Computed values

Within PBEsol, cubic BaPbTaNbO6 [F-43m] is found to have a cell volume V (40 atoms) of 534.3 Å³ and a volume per atom of 13.36 Å³.
Within PBE, rock-salt VC [Fm-3m] is found to have a cell volume V (Z = 4) of 71.78 Å³.
L10 MnRh [P4/mmm] was studied in PBEsol, where its cell volume V equals 26.66 Å³ and its number of formula units Z equals 1.
Within r2SCAN, Ta3SiC2 [P63/mmc] is found to have a cell volume V (12 atoms) of 153.5 Å³ and a volume per atom of 12.79 Å³.
orthorhombic Ti3Ir2NiIn2Si [Amm2] was studied in PBEsol, where its cell volume V (Z = 2) equals 276.0 Å³.
rhombohedral BaSrSbCl [R3m] was studied in PET-MAD-S 1.6 (machine-learned potential), where its cell volume V (hexagonal axes, 12 atoms) equals 453.7 Å³.
Within PET-MAD-S 1.6 (machine-learned potential), Hf4PtPd [P4/mmm] is found to have a cell volume V of 115.6 Å³, a number of formula units Z of 1 and a volume per atom of 19.26 Å³.
Within PBE+D3, In2GaN3 [P3m1] is found to have a cell volume V of 87.59 Å³ and a number of atoms in the cell of 6.
Within r2SCAN, cubic Ag2CuSn [Fm-3m] is found to have a cell volume V (Z = 4) of 279.7 Å³.
Within PET-MAD-S 1.6 (machine-learned potential), cubic caesium germanium bromide is found to have a cell volume V of 170.2 Å³ and a number of formula units Z of 1.
Nb3Rh [Fm-3m] was studied in PET-MAD-S 1.6 (machine-learned potential), where its cell volume V equals 268.2 Å³ and its number of atoms in the cell equals 16.
Within PBEsol, rhombohedral HgZnSe2 [R3m] is found to have a cell volume V (hexagonal axes, 12 atoms) of 305.5 Å³.
Within r2SCAN, tetragonal Sr2MgAg [P4mm] is found to have a cell volume V (4 atoms) of 134.7 Å³.
Within PBEsol, triclinic W3OsS4 [P-1] is found to have a cell volume V of 250.3 Å³ and a number of formula units Z of 2.
Within r2SCAN, Pt2TiSi [Cmcm] is found to have a cell volume V of 240.2 Å³ and a number of atoms in the cell of 16.
γ-Si3N4 [Fd-3m] was studied in MS0, where its cell volume V (56 atoms) equals 462.2 Å³ and its volume per atom equals 8.254 Å³.
hexagonal LiSrCl3 [P6_3/mmc] was studied in r2SCAN+rVV10, where its cell volume V equals 208.6 Å³ and its number of formula units Z equals 2.
tetragonal La3YO4F4 [I4mm] was studied in PBEsol, where its cell volume V (24 atoms) equals 361.5 Å³.
orthorhombic Ti2Pt3 [Cmcm] was studied in PET-MAD-S 1.6 (machine-learned potential), where its cell volume V equals 314.2 Å³ and its number of atoms in the cell equals 20.
Within r2SCAN, orthorhombic MnSc3Zr4N8 [C222] is found to have a cell volume V (32 atoms) of 373.1 Å³.
trigonal LaZrCo2Pb2 [P-3m1] was studied in MACE-MPA-0 (machine-learned potential), where its cell volume V (Z = 1) equals 135.3 Å³ and its volume per atom equals 22.56 Å³.
tetragonal UNiC2 [P4/nmm] was studied in r2SCAN, where its cell volume V (8 atoms) equals 89.92 Å³.
Within r2SCAN, tetragonal NbRh4Si2 [P4_2/mnm] is found to have a cell volume V of 203.0 Å³ and a number of atoms in the cell of 14.
orthorhombic Ga3P2As [F222] was studied in PBE, where its cell volume V (Z = 4) equals 522.2 Å³.